Calculated properties

* Rb2Cd3ScF12 in R-3m: r2SCAN E_hull 78 meV/atom, cohesive energy (E_coh) 3.89 eV per atom, electronic DOS g(EF) 0.13 per eV per atom, γ_bare 5.6 mJ/(mol K²), density 3.84 g/cm³
* Cu6Au2Zn in C2/m: r2SCAN E_hull 73 meV/atom, cohesive energy (E_coh) 3.52 eV per atom, electronic DOS g(EF) 0.27 per eV per atom, γ_bare 5.76 mJ/(mol K²), density 11.48 g/cm³, E_form (SOC) -0.006 eV per atom
* CoPtZn2 in P4/mmm: r2SCAN E_hull 74 meV/atom, cohesive energy (E_coh) 3.65 eV per atom, electronic DOS g(EF) 0.29 per eV per atom, γ_bare 2.68 mJ/(mol K²), density 12 g/cm³, E_form (SOC) -0.295 eV per atom
* TiVMo6 in P4/mmm: r2SCAN E_hull 26 meV/atom, cohesive energy (E_coh) 5.50 eV per atom, electronic DOS g(EF) 0.55 per eV per atom, γ_bare 10.32 mJ/(mol K²), density 9.17 g/cm³
* SrCaZn2Ge2 in P-3m1: r2SCAN E_hull 0.0 meV/atom, cohesive energy (E_coh) 3.06 eV per atom, electronic DOS g(EF) 0.11 per eV per atom, γ_bare 1.56 mJ/(mol K²), density 4.86 g/cm³
* WB2 in P63/mmc: a learned potential, harmonic, at constant volume, without any electrons' part, on a structure that the potential relaxed and DFT didn't constant-volume heat capacity CV at 298 K (MLIP, harmonic approximation) 47.1 J/(mol K)
* Sc3RhGa2AlSn2 in Amm2: r2SCAN E_hull 60 meV/atom, cohesive energy (E_coh) 4.42 eV per atom, electronic DOS g(EF) 0.29 per eV per atom, γ_bare 6.21 mJ/(mol K²), density 6.11 g/cm³, E_form (SOC) -0.717 eV per atom
* Hf2Ir3Zn2 in C2/m: r2SCAN E_hull 87 meV/atom, cohesive energy (E_coh) 6.02 eV per atom, electronic DOS g(EF) 0.40 per eV per atom, γ_bare 6.58 mJ/(mol K²), density 15.48 g/cm³, E_form (SOC) -0.717 eV per atom
* Fe4S2TeSe in P4mm: PBEsol+DMFT linear specific heat coefficient γ 16.224 mJ/(mol K²)
* HgCd2Se2S in Cmc21: a learned potential, harmonic, on a structure that the potential relaxed and DFT didn't upper edge divided by lower edge of the lowest-frequency gap in the phonon spectrum computed with a machine-learning force field (1 without a gap) 1.32, vibrational zero-point energy calculated with a machine learning force field 25.8 meV/atom, vibrational entropy at 298 K from a machine-learning potential 253.2 J/(mol K)
* InGaPAs in P3m1: r2SCAN lowest optical phonon frequency at Γ (imaginary shown as negative) 56.98 1/cm, direction-averaged CLTE at room temperature 5.363 ppm/K, linear thermal expansion coefficient perpendicular to the c axis at room temperature 5.490 ppm/K, αc at room temperature 5.108 ppm/K, thermodynamic Grüneisen parameter γth at room temperature 0.712, CP(T = 300 K) 91.72 J/(mol K)
* Y2TiLi6 in P6/mmm: PBEsol+DMFT linear specific heat coefficient γ 44.658 mJ/(mol K²)
* hcp europium (Eu): r2SCAN E_hull 7 meV/atom, cohesive energy (E_coh) 2.17 eV per atom, electronic DOS g(EF) 1.59 per eV per atom, γ_bare 3.76 mJ/(mol K²), density 5.91 g/cm³; vs lab value: Eu (Im-3m): cohesive energy 178 kJ/mol (enthalpy of atomization), Sommerfeld coefficient 6 mJ/(mol K²); Eu (bcc, Im-3m): density 5.25 g/cm³
* Co34Fe29B24Ta13 metallic glass: r2SCAN (remark: a learned potential made the glass) vibrational entropy at room temperature 3.05 k_B per atom, zero-point vibrational energy (ZPVE) 49.8 meV/atom
* Mg2Au3Zn5 in Cmc21: r2SCAN E_hull 28 meV/atom, cohesive energy (E_coh) 2.40 eV per atom, electronic DOS g(EF) 0.23 per eV per atom, γ_bare 5.5 mJ/(mol K²), density 9.54 g/cm³, E_form (SOC) -0.312 eV per atom
* GdNi3Al9 in R32: PBEsol+DMFT at 600 K with a fixed double counting magnetic-ion contribution to the states at the poorer edge of the DMFT gap (0 if there is no gap or a wide band sets it) 0.00 %, electronic heat capacity coefficient by DMFT 6.07 mJ/(mol K²)
* amorphous Si87Mg13 oxynitride with 58% N: r2SCAN+rVV10 (remark: a learned potential made the glass) vibrational entropy at room temperature 1.42 k_B per atom, zero-point vibrational energy (ZPVE) 106 meV/atom
* LiCrUS4 in Imma: r2SCAN E_hull 46 meV/atom, cohesive energy (E_coh) 4.67 eV per atom, electronic DOS g(EF) 0.03 per eV per atom, γ_bare 0.56 mJ/(mol K²), density 4.67 g/cm³, E_form (SOC) -1.479 eV per atom
* Fe2AlB2 in Cmmm: PBEsol+DMFT linear specific heat coefficient γ 26.295 mJ/(mol K²)
* LaPd7 in Fm-3m: r2SCAN E_hull 23 meV/atom, cohesive energy (E_coh) 4.50 eV per atom, electronic DOS g(EF) 0.89 per eV per atom, γ_bare 16.80 mJ/(mol K²), density 11.06 g/cm³
* Ag2PdP2O7 in C2/c: r2SCAN isochoric heat capacity CV at T = 50 K 62 J/(mol K), isochoric heat capacity CV at T = 100 K 109 J/(mol K), isochoric heat capacity CV at T = 200 K 170 J/(mol K), isochoric heat capacity CV at T = 298 K 209 J/(mol K), isochoric heat capacity CV at T = 600 K 264 J/(mol K), isochoric heat capacity CV at T = 1000 K 284 J/(mol K)
* Ba2SiTe2Se2 in P21/m: r2SCAN+rVV10 isochoric heat capacity CV at T = 50 K 88.2 J/(mol K), isochoric heat capacity CV at T = 100 K 130.2 J/(mol K), isochoric heat capacity CV at T = 200 K 156.8 J/(mol K), isochoric heat capacity CV at T = 298 K 165.2 J/(mol K), isochoric heat capacity CV at T = 600 K 172.2 J/(mol K), isochoric heat capacity CV at T = 1000 K 173.6 J/(mol K)
* ScFeRhSi2 in I-4m2: r2SCAN E_hull 64 meV/atom, cohesive energy (E_coh) 5.46 eV per atom, electronic DOS g(EF) 0.43 per eV per atom, γ_bare 5.05 mJ/(mol K²), density 5.84 g/cm³
* Lu2Ni2In, (100)-oriented slab, ≈7 Å thick, Lu → La substitution at the outermost Lu sites: PBEsol+DMFT linear specific heat coefficient γ 6.415 mJ/(mol K²)
* Mg15CoO16 in R-3m: r2SCAN+U, quasi-harmonic to first order, at constant pressure, with the electrons' part, if any heat capacity at constant pressure at room temperature (r2SCAN+U) 608 J/(mol K)
* TiFe6P4 in P-6m2: r2SCAN E_hull 56 meV/atom, cohesive energy (E_coh) 4.68 eV per atom, electronic DOS g(EF) 0.24 per eV per atom, γ_bare 6.2 mJ/(mol K²), density 6.58 g/cm³
* In3Ga4 in I4/mmm: r2SCAN E_hull 102 meV/atom, cohesive energy (E_coh) 2.55 eV per atom, electronic DOS g(EF) 0.40 per eV per atom, γ_bare 6.51 mJ/(mol K²), density 6.86 g/cm³
* Ti2Ta2Zn in Fmmm: PBEsol+DMFT linear specific heat coefficient γ 17.460 mJ/(mol K²)
* HfTiSi2 in Pmn21: r2SCAN E_hull 11 meV/atom, cohesive energy (E_coh) 5.91 eV per atom, electronic DOS g(EF) 0.23 per eV per atom, γ_bare 2.12 mJ/(mol K²), density 7.40 g/cm³, E_form (SOC) -0.819 eV per atom
* Mg5SSe4 in Immm: PET-OMAD-S (machine-learned potential) lowest optical phonon frequency at Γ (imaginary shown as negative) 81.32 1/cm, direction-averaged CLTE at room temperature 18.30 ppm/K, thermodynamic Grüneisen parameter γth at room temperature 1.800, CP(T = 300 K) 241.0 J/(mol K), entropy at 298.15 K 326.4 J/(mol K)
* ZrBi2 in Pnnm: r2SCAN+rVV10 E_hull 0.0 meV/atom, cohesive energy (E_coh) 4.08 eV per atom, electronic DOS g(EF) 0.21 per eV per atom, γ_bare 1.50 mJ/(mol K²), density 10.5 g/cm³, E_form (SOC) -0.360 eV per atom
* BaSrGe in Pnma: r2SCAN vibrational entropy at 50 K 29.4 J/(mol K), vibrational entropy at 100 K 67.5 J/(mol K), vibrational entropy at 200 K 115.2 J/(mol K), vibrational entropy at 298 K 144.3 J/(mol K), vibrational entropy at 600 K 196.2 J/(mol K), vibrational entropy at 1000 K 234.3 J/(mol K)